When Ag2SiTe2Se (space group Cmc21) is calculated with r²SCAN+rVV10, the K0 is 49 GPa.
When SrAu4Al4 (space group #87) is calculated with r²SCAN, the K0 is 92 GPa.
We ran PET-MAD-S 1.6 (machine-learned potential) on Ta3AlC (space group Cmcm) and found that its K0 is 190 GPa.
When Mg2ZnInGa (space group #11) is calculated with r²SCAN, the K0 is 52 GPa.
We ran r²SCAN on SrRu2O6 (space group #193) and found that its K0 is 105 GPa.
When Mg2ZnMoN4 (space group #121) is calculated with r²SCAN, the K0 is 140 GPa.
We ran SCAN on bct indium metal and found that its K0 is 41 GPa. In the lab, it shows a bulk modulus of 41.6 GPa (tetragonal, single crystal, 298 K, Reuss value from single-crystal elastic constants).
When Sr6V9O2S22 (space group #2) is calculated with r²SCAN, the K0 is 51 GPa.
When Sc2ZnAl3 (space group #69) is calculated with r²SCAN, the K0 is 89 GPa.
When K2AgF5 (space group #123) is calculated with PET-MAD-S 1.6 (machine-learned potential), the K0 is 24 GPa.
When NpSe2Cl2 (space group #12) is calculated with r²SCAN+rVV10, the K0 is 20 GPa.
We ran PET-MAD-S 1.6 (machine-learned potential) on InGaSSe (space group #31) (remark: doubtful: it relaxed to a cell whose proportions differ from the given one's by over 8%) and found that its K0 is 23 GPa.